[r²SCAN] BaAu4In2Al (space group R-3m): DOS(E_F) (with SOC) = 0.32 per eV per atom
[PBEsol] 2H-YCuO2 (space group P63/mmc): lowest optical phonon frequency at Γ (imaginary shown as negative) = 36.06 cm⁻¹, mean clamped-ion dielectric constant = 5.031, static refractive index n(0) averaged over directions = 2.243, n_e − n_o = -0.134
[LDA] Fe3Al2Si3O12 (space group Ia-3d): shear modulus of a randomly oriented polycrystal = 81.9 GPa, isotropic Young's modulus = 214 GPa, Poisson coefficient ν in the isotropic approximation = 0.307, elastic constant C11 = 299 GPa, elastic constant C12 = 128 GPa, elastic constant C13 = 128 GPa; vs lab value: shear modulus 98 GPa (garnet, 298 K), Young's modulus 241.8 GPa (almandine), Poisson's ratio 0.27 (almandine, 298 K, average over crystal directions), C11 304.8 GPa (almandine garnet, single crystal, 293 K, natural garnet), C12 112.3 GPa (almandine garnet, single crystal, 293 K, natural garnet)
[EAM (force field)] MoPt3Co2 (space group P-6m2): G_Hill = 50.30 GPa, Young's modulus (Voigt–Reuss–Hill average) = 140.8 GPa, elastic constant C11 = 326.1 GPa, elastic constant C12 = 224.5 GPa, elastic constant C13 = 173.5 GPa, elastic constant C33 = 314.8 GPa
[r2SCAN+rVV10] C28H38Cl2Cu2N2P2PtS2 (space group P-1): bulk modulus B = 11 GPa
[r2SCAN+rVV10] YGeBi (space group Cmcm): width of the photon-energy range with hyperbolic dispersion = 0.00 eV, mean imaginary part of the interband dielectric function from 800 to 2500 nm = 32
[r2SCAN + spin-orbit coupling] Na2SrP4O12 (space group P4/nbm), CB electrons: maximum power factor divided by relaxation time at 600 K with a Seebeck coefficient magnitude of at least 100 μV/K = 8.3 ×10¹⁰ W/(m K² s)
[r2SCAN+rVV10 with HSE06 band edges] R-3m Ba3As2O8(0001) on F-43m AlAs(110): valence-band offset (Ba3As2O8 minus AlAs) = -0.225 eV, conduction-band offset (Ba3As2O8 minus AlAs) = 4.06 eV
[r²SCAN] CsKBa2Sb2 (space group P-6m2), 2:2 superlattice: formation energy = -1.0 eV per atom
[HSE06] RbTaP2O8 (space group C2/m): computed energy gap = 5.0 eV
[r2SCAN + spin-orbit coupling] (NO2)ClO4 (space group C2/c): r2SCAN+SOC band gap = 2.40 eV
[r²SCAN] Zr5Ni2Ir (space group I4/mcm): intraband plasma frequency = 2.10 eV, √⟨v_F²⟩ = 1.71 ×10⁵ m/s, ρ·λ = 21.0 ×10⁻¹⁶ Ω m², lowest free-carrier plasma energy = 1.79 eV, ω_p,max = 2.24 eV, ρλ along the most favorable axis = 19.0 ×10⁻¹⁶ Ω m²
[r²SCAN] Ti4N (space group Cmmm): ρ_calc = 4.68 g/cm³, formation energy with respect to competing phases = 32 meV per atom, crystal binding energy relative to isolated atoms = 5.55 eV per atom, electronic density of states at the Fermi level N(E_F) = 0.51 per eV per atom
[PBEsol] Ba2CaAu (space group P4/mmm), constrained to the Ba2SrAu lattice: product of resistivity and electron mean free path in the ab plane = 19.16 10⁻¹⁶ Ω m², (ρλ)_c = 23.33 10⁻¹⁶ Ω m²
[r2SCAN+U+rVV10] CsMn2SnCl8 (space group P-3): magnetic moment = 0.8 μB/atom
[r²SCAN] ScNiPd (space group C2/m): real relative permittivity (n² − k²) at 633 nm = -0.87, ε_2 at 633 nm = 22
[r²SCAN] ordered Sr0.5Ca0.5O2 (space group C2): ρ_calc = 3.83 g/cm³, formation energy with respect to competing phases = 18 meV per atom, crystal binding energy relative to isolated atoms = 4.65 eV per atom
[r2SCAN+rVV10] WMo3Te2Se6 (space group P3m1), calculated at 300 K: κ_ph ∥ a = 40 W m⁻¹ K⁻¹, κ_ph ∥ b = 40 W m⁻¹ K⁻¹, lattice thermal conductivity along the c axis = 1.2 W m⁻¹ K⁻¹
[r2SCAN with HSE06 band edges] ilmenite-type LiNbO3 (space group R-3), interstitial O: (+/0) thermodynamic transition level above the valence band edge = 1.56 eV, (+/0) thermodynamic transition level below the conduction band edge = 3.94 eV, (0/2−) thermodynamic transition level above the valence band edge = 3.48 eV, (0/2−) thermodynamic transition level below the conduction band edge = 2.02 eV
[r2SCAN with HSE06 band edges] In(SeO3)(OH) (space group P-1), fluorine-on-oxygen substitution, 2i site, fractional coordinates 0.35, 0.88, 0.31, growth regime where this defect forms most readily (remark: further charges may be stable): ΔE_f(q = +1) with the Fermi energy at the VBM = -1.90 eV, ΔE_f(q = 0) with the Fermi energy at the VBM = 1.41 eV, ΔE_f(q = -1) with the Fermi energy at the VBM = 4.87 eV
[r²SCAN] BiCdNpO6 (space group P-31c): electric field gradient (EFG) V_zz at bismuth nuclei = -0.67 ×10²¹ V/m², bismuth electric field gradient (EFG) asymmetry parameter = 0.00, absolute value of the nuclear quadrupole coupling constant of bismuth = 6.83 MHz, position of the highest-frequency peak in the bismuth NQR spectrum = 1.14 MHz, electric field gradient (EFG) V_zz at cadmium nuclei = 5.17 ×10²¹ V/m², cadmium electric field gradient (EFG) asymmetry parameter = 0.00
[HSE06] AlB2 (space group P6/mmm) (remark: doubtful: it includes the strain energy of another functional's geometry): formation energy = -0.1 eV per atom; vs lab value: formation enthalpy -67 kJ/mol (hexagonal)
[PET-MAD-S 1.6 (machine-learned potential)] NaCuMgSnSe4 (space group I-4): lowest optical phonon frequency at Γ (imaginary shown as negative) = 52.66 cm⁻¹
[HSE06] Ni5Co2Pt4 (space group Cm): computed energy gap = 0.0 eV
[r2SCAN+rVV10 with HSE06 band edges] BaYAgSe3 (space group Cmcm), antisite yttrium on the barium sublattice, in the growth regime where the defect forms most readily: formation energy with the Fermi level at midgap = 1.44 eV
[r²SCAN] ScVRu (space group Cmcm): atomic volume = 16 Å3/atom
[r²SCAN] wurtzite ZnO (space group P63mc), lithium–vacancy complex (Li_Zn–V_O): lowest calculated energy vs. the NN pair (charge +1, separation 3.23 Å) = 0.45 eV, lowest calculated energy vs. the NN pair (charge +1, separation 3.79 Å) = 0.52 eV, lowest calculated energy vs. the NN pair (charge +1, separation 4.57 Å) = 0.54 eV
[HSE06] Hg2Mg4S3Se3 (space group P3m1): computed energy gap = 1.8 eV
[G0W0+BSE] ZnHfO3 (space group Amm2): binding energy E_bind of the lowest momentum-direct exciton = 0.762 eV, refractive index at λ = 589 nm from the Bethe–Salpeter equation = 1.821
[MACE-MPA-0+D3(BJ) (machine-learned potential)] ordered Hf0.25Zr0.75S2 (space group P2/m), two-dimensional structure, thickness 1 layer: cleaving energy = 0.4 J/m^2
[HSE06 + spin-orbit coupling] MgSe0.5S0.5/In0.9375Al0.0625As0.5P0.5 heterojunction (substrate: InP(110)) (remark: this method failed a lab check: barrier for electrons): conduction-band offset (In0.9375Al0.0625As0.5P0.5 minus MgSe0.5S0.5) = -0.828 eV
[the Bethe-Salpeter equation (on r2SCAN's bands)] K2MoO2F4 (space group Cm), gap: G0W0: Bethe-Salpeter binding energy E_b of the first singlet exciton = 3.610 eV, energy spacing from the lowest singlet exciton (S_1) to the first nondark one = 973 meV, ΔE_ST = 218.4 meV